Rh3Cu [No. 123]
functional: TPSS
conventional cell volume: 53.10 Å³
number of formula units Z: 1
volume per atom: 13.28 Å³

NbSiO4 [No. 141]
functional: PBE
conventional cell volume: 262.1 Å³
number of atoms in the cell: 24